Calculated properties

Crystal & Symmetry & System & Functional & Remark & Average volume per atom [Å³ per atom] \\
\hline
LiCu3ZrTe4 & P-43m & - & LAK & - & 27.7 \\
Y$_3$Au$_2$In & P4/mmm, tetragonal & - & hybrid DFT (HSE06) & - & 24.4 \\
Ag$_3$CuSe$_2$ & R32, rhombohedral & - & DFT (LDA) & - & 19.5 \\
TiCo$_3$B & Pm$\bar{3}$m, cubic & - & HISS & - & 10.1 \\
α-carbon monoxide & - & - & optPBE-vdW & - & 21.0 \\
chalcopyrite-type CuPN$_2$ & - & biaxial ε$_∥$ = +2.4%, (001) plane & DFT (r2SCAN) & - & 9.8 \\
Zr2At3Cl3 & Amm2 & - & r2SCAN+rVV10 & - & 35.2 \\
La$_4$NiSn & P2$_1$/m, monoclinic & - & DFT (r2SCAN) & - & 31.0 \\
PbGe$_3$ & I$\bar{4}$2d, tetragonal & - & LAK & - & 29.0 \\
Cs2HgGeSe4 & I-4 & - & SOGGA11 & doubtful: it relaxed to a cell whose proportions differ from the given one's by over 8% & 42.8 \\
Sc$_2$MnGa$_3$ & P6$_3$/mmc, hexagonal & - & DFT (r2SCAN) & - & 17.1 \\
TlInF$_2$ & Amm2, orthorhombic & - & DFT (LDA) & - & 19.1 \\
La2YAs2 & P4/mbm & - & r2SCAN+rVV10 & - & 27.1 \\
NdRuCl & P$\bar{3}$m1, trigonal & - & vdW-DF-cx & - & 25.7 \\
TiZnGa & P$\bar{6}$m2, hexagonal & - & DFT (r2SCAN) & - & 15.1 \\
Ni$_6$FeO$_7$ & R$\bar{3}$, rhombohedral & - & r2SCAN+U & - & 9.3 \\